CsIS3 (R3m); SevenNet-l3i5+D3(BJ) (machine-learned potential) (remark: doubtful: it relaxed to a cell whose proportions differ from the given one's by over 8%); unit cell volume (hexagonal axes): 467.8 Å³; number of atoms in the cell: 15
AuInSeTe (P3m1); SevenNet-l3i5 (machine-learned potential); unit cell volume: 127.2 Å³; number of formula units Z: 1
Nb3Si2 (P4/mbm); r2SCAN+rVV10; unit cell volume (10 atoms): 157.8 Å³; volume per atom: 15.78 Å³
GaB2P2Sb (P3m1); SevenNet-l3i5 (machine-learned potential); unit cell volume: 98.44 Å³; number of formula units Z: 1
K3AgZn2F9 (P-3m1); DFT (r2SCAN); unit cell volume (Z = 1): 213.0 Å³
LiLuScTaO6 (Pm); DFT (r2SCAN); unit cell volume: 243.2 Å³; number of formula units Z: 2
RbLaS2 (R-3m); DFT (LDA); unit cell volume (hexagonal axes): 347.4 Å³; number of atoms in the cell: 12; volume per atom: 28.95 Å³
magnesium chromite (MgCr2O4) (Fd-3m); PET-OMat-S (machine-learned potential) (remark: not the ground state); unit cell volume: 611.1 Å³; number of formula units Z: 8
Fe2(TeO3)3 (Pnma); r2SCAN+U; unit cell volume (Z = 4): 743.7 Å³
FeIrPtGa (F-43m); HSE12s (remark: doubtful); unit cell volume (Z = 4): 227.4 Å³; volume per atom: 14.21 Å³
Ga4P2AsSb (P3m1); GFN1-xTB (tight binding); unit cell volume (8 atoms): 194.7 Å³; volume per atom: 24.33 Å³
1T-niobium disulfide; rVV10; unit cell volume (Z = 1): 59.79 Å³
NiTa2 (Fm-3m); DFT (PBEsol); unit cell volume: 203.3 Å³; number of atoms in the cell: 12
CaMgBiCl (R-3m); vdW-DF3-opt1; unit cell volume (hexagonal axes, Z = 6): 659.1 Å³
NbCoSi (P-62m); DFT (PBEsol); unit cell volume (9 atoms): 118.5 Å³
NiCu5Sn2 (Pmm2); DFT (PBEsol); unit cell volume: 108.4 Å³; number of atoms in the cell: 8
SnPbS2 (R-3m); DFT (PBEsol); unit cell volume (hexagonal axes, Z = 3): 296.3 Å³; volume per atom: 24.69 Å³
BaRh6B4 (P6/mmm); DFT (r2SCAN); unit cell volume: 158.4 Å³; number of atoms in the cell: 11
CsNaLiAlO3 (Cc); PBE0; unit cell volume (28 atoms): 425.0 Å³
PtGeSe (Pca2_1); hybrid DFT (HSE06); unit cell volume (Z = 4): 219.6 Å³
RhOSe (P2_1/c); r2SCAN+rVV10; unit cell volume: 170.6 Å³; number of formula units Z: 4; volume per atom: 14.22 Å³
Hf7Ir (I4/mmm); DFT (r2SCAN); unit cell volume (16 atoms): 329.0 Å³; volume per atom: 20.56 Å³
NiThSe (P6_3/mmc); DFT (r2SCAN); unit cell volume (6 atoms): 116.6 Å³
cubic PTO; DFT (PBE); unit cell volume (5 atoms): 62.33 Å³; volume per atom: 12.47 Å³